Calculated properties

## Pm-3m TbMg(110) on P21/m V2O5(001)
r2SCAN+rVV10 results
remark: this method failed a lab check: work of separation
interfacial work of separation: 5.12 J/m²